{"compound": "HgMnRbCsF6", "space_group": "F-43m", "method": "PBEsol+U", "remark": "another spin order may be lower", "total spin moment [μB per formula unit]": 5.0}
{"compound": "Sc3Mn3Al7Si5", "space_group": "P63/mmc", "method": "DFT-r2SCAN", "total spin moment [μB per formula unit]": 0.00}
{"compound": "Sr3LaGe4O12", "space_group": "Im-3m", "method": "DFT-r2SCAN", "total spin moment [μB per formula unit]": 0.00}
{"compound": "Mn3Li2SiO6", "space_group": "P31m", "method": "r2SCAN+U", "remark": "the magnetic order is undecided", "total spin moment [μB per formula unit]": 0.00}
{"compound": "MgHf2Os", "space_group": "Fm-3m", "method": "DFT-r2SCAN", "total spin moment [μB per formula unit]": 0.00}
{"compound": "Co4CrZr", "space_group": "F-43m", "method": "DFT-r2SCAN", "total spin moment [μB per formula unit]": 9.85}
{"compound": "NiAs2S4", "space_group": "R-3m", "method": "r2SCAN+rVV10", "total spin moment [μB per formula unit]": 0.00}
{"compound": "ReMoS3Se", "space_group": "P3m1", "method": "PBE+D3(BJ)", "total spin moment [μB per formula unit]": 0.5}
{"compound": "manganese ditelluride (MnTe2)", "space_group": "P-3m1", "method": "rVV10", "total spin moment [μB per formula unit]": 3.10}
{"compound": "Ta5MnPb4LiS11", "space_group": "R3m", "method": "DFT-r2SCAN", "remark": "the magnetic order is undecided", "total spin moment [μB per formula unit]": 0.00}
{"compound": "LiFeSnO4", "space_group": "I-4m2", "method": "DFT-PBE", "total spin moment [μB per formula unit]": 0.00}
{"compound": "FeNiSe2", "space_group": "P-4m2", "method": "rVV10", "remark": "not the ground state", "total spin moment [μB per formula unit]": 1.67}
{"compound": "CuAl2-type CrSb2", "space_group": "I4/mcm", "method": "DFT-r2SCAN", "total spin moment [μB per formula unit]": 2.96}
{"compound": "CdCaO2", "space_group": "R-3m", "method": "DFT-HSE06", "total spin moment [μB per formula unit]": 0.00}
{"compound": "NbCs2Br4F2", "space_group": "C2/m", "method": "r2SCAN+rVV10", "total spin moment [μB per formula unit]": 0.00}
{"compound": "Yb2Cd(BO3)2", "space_group": "C2/m", "method": "DFT-r2SCAN", "total spin moment [μB per formula unit]": 0.00}
{"compound": "europium disilicide (EuSi2)", "space_group": "P6/mmm", "method": "PBEsol+SOC", "remark": "not the ground state", "total spin moment [μB per formula unit]": 6.75}
{"compound": "MnSr3Si5O14", "space_group": "P321", "method": "DFT-r2SCAN", "remark": "another spin order may be lower", "total spin moment [μB per formula unit]": 4.99}
{"compound": "Ca2TiRuO6", "space_group": "P4/mmm", "method": "rVV10", "remark": "another spin order may be lower", "total spin moment [μB per formula unit]": 0.72}
{"compound": "Al13Ti5Zr2", "space_group": "P4/mmm", "method": "DFT-r2SCAN", "remark": "the magnetic order is undecided", "total spin moment [μB per formula unit]": 1.04}
{"compound": "SnTi2CaO6", "space_group": "Amm2", "method": "DFT-r2SCAN", "total spin moment [μB per formula unit]": 0.00}
{"compound": "MoWV2S8", "space_group": "P-6m2", "method": "PBE+D3(BJ)", "remark": "another spin order may be lower", "total spin moment [μB per formula unit]": 1.49}
{"compound": "NiBa2F6", "space_group": "P-3m1", "method": "r2SCAN+U", "total spin moment [μB per formula unit]": 0.00}
{"compound": "RhNb", "space_group": "P2/m", "method": "DFT-r2SCAN", "total spin moment [μB per formula unit]": 0.00}